Simulation summary

Ag3TcBr2Cl6 (C2/m, monoclinic); r2SCAN+rVV10; cell volume V (24 atoms): 575.0 Å³; volume per atom: 23.96 Å³
CdB2O4 (C2, monoclinic); r2SCAN meta-GGA; unit-cell volume (Z = 4): 247.0 Å³; volume per atom: 8.820 Å³
Mg3Si2O5(OH)4 (P31m); r2SCAN+rVV10; unit cell volume (18 atoms): 175.7 Å³
ScMn3P3 (P21/m, monoclinic); r2SCAN+rVV10; unit-cell volume (Z = 2): 203.7 Å³
Al3PAs2 (Imm2, orthorhombic); PET-OMat-S (machine-learned potential); conventional cell volume: 271.2 Å³; number of atoms in the cell: 12
SiC (P3m1, trigonal); r2SCAN meta-GGA; volume of the unit cell (6 atoms): 62.08 Å³; volume per atom: 10.35 Å³
Zr6MnNi (I4/mmm, tetragonal); MACE-MPA-0 (machine-learned potential); conventional cell volume: 316.4 Å³; number of atoms in the cell: 16
K4Cd2PbSn (Amm2, orthorhombic); r2SCAN meta-GGA; unit cell volume: 606.3 Å³; number of formula units Z: 2